DFT results

crystal; space group; system; method; remark; net magnetic moment μ [Bohr magnetons per atom]
LaFe3Al9; C2/m; -; r2SCAN meta-GGA; -; 0.39
TiV2Ga2; P4/mbm, No. 127; -; r2SCAN meta-GGA; -; 0.00
CuFeO(OH)2F; P1, No. 1; -; r2SCAN+U+rVV10; the magnetic order is undecided; 0.50
FeSO3·3H2O; P21/c, No. 14; -; r2SCAN+U+rVV10; -; 0.00
ThRuC2; P41; -; r2SCAN meta-GGA; -; 0.00
V3MnGa2C2; P3m1; -; SCAN; -; 0.34
CuMnAsO6; P-31c, No. 163; -; r2SCAN+U; -; 0.11
CaNiO3; Pm-3m, No. 221; -; r2SCAN+rVV10; doubtful; 0.01
Li2LaNpF8; I-4, No. 82; -; r2SCAN+U; -; 0.33
Rb2InNp3O12; C2/m, No. 12; -; r2SCAN meta-GGA; -; 0.00
ZrCo3Ge3; Fmmm, No. 69; -; r2SCAN meta-GGA; -; 0.00
Ba2YWO6; R-3m, No. 166; -; r2SCAN+U; -; 0.00
La6CN2; C2/m; -; r2SCAN+rVV10; -; 0.10
VSn4Te10; P-3m1, No. 164; -3% uniaxial strain parallel to [11-20]; TASK; -; 0.13
MnWO4; C2/c, No. 15; -; r2SCAN+U+rVV10; -; 0.00
PTe2O7; Pca21, No. 29; -; r2SCAN meta-GGA; -; 0.00